Calculated properties

formula, space group, method, formation energy referenced to the P4/mmm phases of CsPbCl2Br and CsPbI2Br [meV atom⁻¹]
CsPbIClBr, Pmmm, GGA-PBEsol, 5.765